compound; symmetry; method; result
HfZn3Al3; R-3m; SevenNet-0 (machine-learned potential); "cell volume V (hexagonal axes, 21 atoms) 384.9 Å³; volume per atom 18.33 Å³"
Mg2HgZnTe4; R3m; PBEsol; "cell volume V (hexagonal axes) 774.3 Å³; number of formula units Z 3; volume per atom 32.26 Å³"